Task: estimate the DFT (PBEsol) result for BaMgO2 (space group P4/nmm).
Answer: static permittivity 22.0

Q: What does r2SCAN and HSE06 give for Ag2MnGeS4 (space group I-4)?
A: The static permittivity is 8.3.

Q: What does DFT (PBEsol) give for LaInSe2 (space group R-3m)?
A: The static permittivity is 25.6.

Q: What does r2SCAN meta-GGA give for CaPbCl4 (space group P4/mmm)?
A: The static permittivity is 17.6.

Q: What does DFT (PBEsol) give for Rb2PtS2 (space group Immm)?
A: The static permittivity is 9.2.

Task: estimate the r2SCAN meta-GGA result for SrCaHgF6 (space group Imm2).
Answer: static permittivity 8.4

Q: What does r2SCAN meta-GGA give for CaBiO3 (space group R3)?
A: The static permittivity is 20.6.

Q: What does r2SCAN meta-GGA give for thulium tantalate (space group P2/c)?
A: The static permittivity is 16.4.

Task: estimate the r2SCAN+U and HSE06 result for Ni3Sb4O6F6 (space group I-43m) (remark: has imaginary modes).
Answer: static permittivity 10.5

Task: estimate the r2SCAN meta-GGA result for SrPtTeO6 (space group P312).
Answer: static permittivity 8.7

Q: What does PBEsol+U give for AgSnF6 (space group P-1)?
A: The static permittivity is 6.1.

Task: estimate the r2SCAN meta-GGA result for ZnAl2Se2S2 (space group P2).
Answer: static permittivity 8.1

Task: estimate the DFT (PBEsol) result for B2PAs (space group P3m1) (-2.4% equibiaxial strain in (0001)).
Answer: static permittivity 9.7

Task: estimate the r2SCAN meta-GGA result for SrZn2F6 (space group C2/m).
Answer: static permittivity 7.5

Task: estimate the r2SCAN+U and HSE06 result for infinite-layer SrFeO2.
Answer: static permittivity 14.5

Task: estimate the DFT (PBEsol) result for Sc5AgS8 (space group F-43m) (remark: doubtful).
Answer: static permittivity 15.5